crystal & symmetry & system & measured & functional & result \\
\hline
CsTmZnSe$_{3}$ & Cmcm & - & - & r2SCAN+rVV10 & Cv (T = 50 K) 67.8 J/(mol K); Cv (T = 100 K) 114.0 J/(mol K); Cv (T = 200 K) 138.6 J/(mol K); Cv (T = 298 K) 144.6 J/(mol K); Cv (T = 600 K) 148.2 J/(mol K); Cv (T = 1000 K) 149.4 J/(mol K) \\
Ta3VRu2 & Cmmm & - & - & r2SCAN & distance to the convex hull 0.0 meV per atom; cohesive energy per atom 7.25 eV/atom; electronic DOS g(E$_{F}$) 0.45 per eV per atom; bare Sommerfeld coefficient 6.42 mJ/(mol K²); theoretical density 14.15 g/cm³; E$_{form}$ (SOC) -0.402 eV/atom \\
Ta$_{5}$AlGe$_{2}$ & I4/mcm & - & - & r2SCAN & distance to the convex hull 0.0 meV per atom; cohesive energy per atom 6.80 eV/atom; electronic DOS g(E$_{F}$) 0.18 per eV per atom; bare Sommerfeld coefficient 3.36 mJ/(mol K²); theoretical density 13.39 g/cm³; E$_{form}$ (SOC) -0.426 eV/atom \\
Sc$_{2}$CoZn & Fm-3m & - & - & r2SCAN & distance to the convex hull 48 meV per atom; cohesive energy per atom 3.89 eV/atom; electronic DOS g(E$_{F}$) 0.53 per eV per atom; bare Sommerfeld coefficient 4.96 mJ/(mol K²); theoretical density 5.19 g/cm³ \\
UGeO4 & I41/a & - & - & r2SCAN+U & vibrational contribution to the entropy at 50 K 8.4 J/(mol K); vibrational contribution to the entropy at 100 K 30.0 J/(mol K); vibrational contribution to the entropy at 200 K 78.0 J/(mol K); vibrational contribution to the entropy at 298 K 119.4 J/(mol K); vibrational contribution to the entropy at 600 K 208.2 J/(mol K); vibrational contribution to the entropy at 1000 K 280.8 J/(mol K) \\
δ-WC & - & - & cohesive energy 8.31 eV per atom (hexagonal, atomization energy from thermochemical data at 298 K), Sommerfeld coefficient 0.79 mJ/(mol K²), density 15630 kg/m³ (298 K), formation enthalpy -41 kJ/mol, or -0.21 eV/atom (simple hexagonal metal sublattice, 298 K) & r2SCAN & distance to the convex hull 0.0 meV per atom; cohesive energy per atom 7.97 eV/atom; electronic DOS g(E$_{F}$) 0.14 per eV per atom; bare Sommerfeld coefficient 0.64 mJ/(mol K²); theoretical density 15.61 g/cm³; E$_{form}$ (SOC) -0.154 eV/atom \\
La$_{2}$PtAu$_{3}$ & Pmm2 & - & - & r2SCAN & distance to the convex hull 27 meV per atom; cohesive energy per atom 4.90 eV/atom; electronic DOS g(E$_{F}$) 0.59 per eV per atom; bare Sommerfeld coefficient 8.28 mJ/(mol K²); theoretical density 12.2 g/cm³; E$_{form}$ (SOC) -0.934 eV/atom \\
KNa$_{4}$LiAl$_{2}$F$_{12}$ & R3 & - & - & a learned potential, harmonic, at constant volume, without any electrons' part, on a structure that the potential relaxed and DFT didn't & MLIP harmonic C$_{V}$(298 K) 412 J/(mol K) \\
RhCo$_{5}$ & P-62m & - & - & PBEsol+DMFT & linear specific heat coefficient γ 74.04 mJ/(mol K²) \\
Sc$_{4}$MgSi$_{2}$ & Ibam & - & - & PET-OMat, harmonic, at constant volume, on a structure that the potential relaxed and DFT didn't & MLIP harmonic C$_{V}$(298 K) 159.6 J/(mol K) \\
LaNiPtAl & R3m & - & - & r2SCAN & distance to the convex hull 110 meV per atom; cohesive energy per atom 5.33 eV/atom; electronic DOS g(E$_{F}$) 0.60 per eV per atom; bare Sommerfeld coefficient 5.64 mJ/(mol K²); theoretical density 8.78 g/cm³; E$_{form}$ (SOC) -0.857 eV/atom \\
YNiIrGe$_{2}$ & I-4m2 & - & - & r2SCAN & distance to the convex hull 79 meV per atom; cohesive energy per atom 5.47 eV/atom; electronic DOS g(E$_{F}$) 0.35 per eV per atom; bare Sommerfeld coefficient 4.15 mJ/(mol K²); theoretical density 9.55 g/cm³; E$_{form}$ (SOC) -0.729 eV/atom \\
BaMnGe & P4/nmm & - & - & r2SCAN & vibrational contribution to the entropy at 50 K 17.1 J/(mol K); vibrational contribution to the entropy at 100 K 48.6 J/(mol K); vibrational contribution to the entropy at 200 K 93.3 J/(mol K); vibrational contribution to the entropy at 298 K 121.5 J/(mol K); vibrational contribution to the entropy at 600 K 173.1 J/(mol K); vibrational contribution to the entropy at 1000 K 210.9 J/(mol K) \\
NbNi$_{4}$Zn$_{5}$ & P4/mmm & - & - & r2SCAN & distance to the convex hull 42 meV per atom; cohesive energy per atom 3.45 eV/atom; electronic DOS g(E$_{F}$) 0.51 per eV per atom; bare Sommerfeld coefficient 12.0 mJ/(mol K²); theoretical density 8.75 g/cm³ \\
RhIn2 & Fm-3m & (111) surface, 10.9 Å film & - & PBEsol+DMFT & linear specific heat coefficient γ 4.143 mJ/(mol K²) \\
NiHfF$_{6}$ & R-3 & - & - & r2SCAN+U, quasi-harmonic to first order, at constant pressure, with the electrons' part, if any & constant-pressure heat capacity C$_{p}$ at 300 K calculated with r2SCAN+U 170.4 J/(mol K) \\
ScRuAgIn & F-43m & - & - & r2SCAN & distance to the convex hull 96 meV per atom; cohesive energy per atom 4.18 eV/atom; electronic DOS g(E$_{F}$) 0.58 per eV per atom; bare Sommerfeld coefficient 5.44 mJ/(mol K²); theoretical density 8.69 g/cm³ \\
A-type Ce$_{2}$O$_{3}$ & - & - & heat capacity 114.6 J/(mol K) (298 K) & r2SCAN+U & Cv (T = 50 K) 24.5 J/(mol K); Cv (T = 100 K) 56.5 J/(mol K); Cv (T = 200 K) 93.0 J/(mol K); Cv (T = 298 K) 107.5 J/(mol K); Cv (T = 600 K) 120.0 J/(mol K); Cv (T = 1000 K) 123.0 J/(mol K) \\
Tl$_{3}$MnO$_{4}$ & P6$_{3}$ & element: Tl & - & harmonic phonons (r2SCAN+rVV10, with PBEsol+U's Born charges) & high-to-low edge ratio of the lowest-lying vibrational band gap at the r2SCAN level (1 if no gap opens) 1.13; phonon zero-point energy computed with the r2SCAN functional 46.4 meV per atom; S$_{vib}$(298 K, r2SCAN) 289.6 J/(mol K); lattice specific heat at 298 K in the harmonic approximation (r2SCAN) 168.0 J/(mol K); centroid of the Tl-projected phonon DOS calculated with r2SCAN 55 cm⁻¹; mean force constant of Tl (r2SCAN) 51 N/m \\
Pt2CuGa & I4/mmm & - & - & r2SCAN & distance to the convex hull 0.0 meV per atom; cohesive energy per atom 5.04 eV/atom; electronic DOS g(E$_{F}$) 0.24 per eV per atom; bare Sommerfeld coefficient 2.28 mJ/(mol K²); theoretical density 15.6 g/cm³; E$_{form}$ (SOC) -0.491 eV/atom \\
TaNbMo$_{2}$ & Fm-3m & - & - & PBEsol+DMFT & linear specific heat coefficient γ 5.560 mJ/(mol K²) \\
Nb$_{6}$PdPt & Pm-3 & - & - & PBEsol & mean coefficient of linear thermal expansion at T = 300 K 6.486 ×10⁻⁶ K⁻¹; mean Gruneisen parameter ⟨γ⟩ (300 K) 1.725; constant-pressure heat capacity at 300 K 198.40 J/(mol K); entropy at 298.15 K 285.04 J/(mol K) \\
La2MnAl3 & R-3m & - & - & r2SCAN & distance to the convex hull 0.0 meV per atom; cohesive energy per atom 4.09 eV/atom; electronic DOS g(E$_{F}$) 0.56 per eV per atom; bare Sommerfeld coefficient 7.98 mJ/(mol K²); theoretical density 5.12 g/cm³ \\
Cs7Au4F & C2/m & - & - & r2SCAN & distance to the convex hull 47 meV per atom; cohesive energy per atom 2.29 eV/atom; electronic DOS g(E$_{F}$) 0.52 per eV per atom; bare Sommerfeld coefficient 14.6 mJ/(mol K²); theoretical density 5.18 g/cm³; E$_{form}$ (SOC) -0.648 eV/atom \\